Simulation summary

* Ca3Ga2P4 in C2/c: r2SCAN bulk modulus 60 GPa
* Tm2O2S (01-11) grown on Y2O3 (110): r²SCAN+rVV10 work of separation 1.76 J/m², shortest distance across 2.22 Å, interface dipole 1.98 eV
* calcium magnesium disilicate in C2/c, antisite calcium on the magnesium sublattice (Ca_Mg): r²SCAN with HSE06 band edges emission width at 300 K (electron capture at charge +1) 0.80 eV
* ReRbF6 in R-3m: r2SCAN mean electron mass 9.00 electron masses